Compound  Space group  Case  Functional  Result
AlO6Sc3  R-3, no. 148  temperature: 600  Boltzmann equation in PET-MAD, on a structure that the potential relaxed and DFT didn't  MLIP-BTE fraction of phonon thermal conductivity arising from intermode tunneling at 600 K 16.00 %; fractional four-phonon scattering rate Γ4/Γ_tot of heat-carrying phonons at 600 K from the Boltzmann transport equation (BTE) using an ML interatomic potential 5.0 %; phonon mean free path at which the normalized cumulative κL reaches 0.5 (BTE with an MLFF, T = 600 K) 20.9 nm; 600 K lattice thermal conductivity (LTC) along a from the Peierls–Boltzmann equation using a machine-learned potential 7.97 W/m-K; lattice thermal conductivity along the b axis at 600 K from the Boltzmann transport equation with a machine-learning potential 7.97 W/m-K; κph ∥ c (600 K, BTE, ML potential) 6.99 W/m-K
MgSnSb2  I-42d  -  ωB97X  volume per atom 34.6 A^3/atom
GaPd3  I4/mcm, no. 140  -  r²SCAN  450 nm reflectance 57 %; 550 nm reflectance 62 %; 633 nm reflectance 60 %; 650 nm reflectance 59 %
Mg2STe  Pmc21, no. 26  -  GGA-PBEsol  volume per atom 27.4 A^3/atom
Ba2LaO6Zr  C2/m, no. 12  neutral oxygen monovacancy (4-fold site), 30-atom supercell  HSE  DOS within ~0.4 eV of EF 0.694 states/eV per atom
InSe3Y  R3m, no. 160  T = 300 K  r2SCAN+rVV10  lattice contribution to the thermal conductivity 6.3 W/m-K; isotope-pure lattice thermal conductivity (LTC) 6.4 W/m-K; κ_lat (grain size 100 nm) 4.0 W/m-K; phonon thermal diffusivity Dph 4.5 mm²/s; constant-volume volumetric heat capacity ρc_v 1.39 MJ/(m³ K); anharmonic phonon line width in % of frequency (heat-capacity-weighted average) 1.2
NiTa3W2  P4/mmm, no. 123  -  HSE  elastic tensor component C33 388.8 GPa; elastic tensor component C44 45.48 GPa; isotropic Poisson ratio (VRH) 0.378; aggregate compressional wave velocity VP 4.412 km/s; shear sound speed (polycrystalline) 1.953 km/s; elastic Debye temperature θD 260.2 K
P21/m HfS3(001) deposited on R-3c Ga2O3(01-12)  -  -  r2SCAN+rVV10 with HSE06 band edges  VBM of HfS3 relative to Ga2O3 0.838 eV; CBM of HfS3 relative to Ga2O3 -1.86 eV
AsBiNi  Pmn21, no. 31  -  r²SCAN  Ni 3d PDOS at EF (states/eV/Ni atom) 0.52; Bi 6s PDOS at EF (states/eV/Bi atom) 0.054; Bi 6p PDOS at EF (states/eV/Bi atom) 0.32; As 4s PDOS at EF (states/eV/As atom) 0.052; As 4p PDOS at EF (states/eV/As atom) 0.41
ZrFe2Ga  Fm-3m  -  r²SCAN  softest optical mode frequency at q = 0 (negative if unstable) 97.43 1/cm
AsPSb2Zr4  P-3m1, no. 164  -  r²SCAN  intraband plasma frequency Ωp 2.4 eV; RMS Fermi speed 0.40 ×10⁶ m/s; Allen–Dynes logarithmically averaged phonon energy 17 meV; coupling-weighted RMS phonon energy 21 meV; Eliashberg function moment 2∫ω α²F(ω) dω 78 meV²; phonon energy at 50% of the integrated e-ph coupling strength λ 19 meV
CuSi15W8  P4mm, no. 99  -  r²SCAN  E_f -0.25 eV per atom